Formula	Space group	Functional	Result
CoNiSi2	No. 99	AM05	unit cell volume 44.23 Å³; number of formula units Z 1
Cs2MgBr4	I4/mmm	vdW-DF-C09	cell volume V (14 atoms) 498.7 Å³; volume per atom 35.62 Å³
half-Heusler LiMgBi	-	r2SCAN+rVV10	unit-cell volume 306.4 Å³; number of formula units Z 4; volume per atom 25.53 Å³
Ba4AgP	No. 10	r2SCAN	unit cell volume 307.0 Å³; number of atoms in the cell 6
La4NP2Bi	No. 63	MACE-MPA-0 (machine-learned potential)	conventional cell volume 919.0 Å³; number of atoms in the cell 32
La3AuN3	No. 123	PET-OMat-S (machine-learned potential)	unit cell volume 130.0 Å³; number of formula units Z 1
GaBiS4	No. 65	MACE-MPA-0 (machine-learned potential)	conventional cell volume (12 atoms) 282.0 Å³
ZnAl2SnN4	No. 8	PET-OMat-S (machine-learned potential)	cell volume 389.5 Å³; number of formula units Z 4